- Zr5Ir3 (P63/mcm): r2SCAN states at Fermi level with spin-orbit coupling 0.86 per eV per atom, cohesive energy with spin-orbit coupling 6.70 eV/atom